Q: What does HSE give for SrMg₃GeN₄ [I4₁/a, No. 88]?
A: The calculated least direct gap is 3.53 eV and the calculated band gap with spin-orbit coupling is 3.42 eV.

Task: estimate the r²SCAN result for the (100) GdCoC surface [P4₂/mmc, No. 131].
Answer: surface energy 2.27 J/m2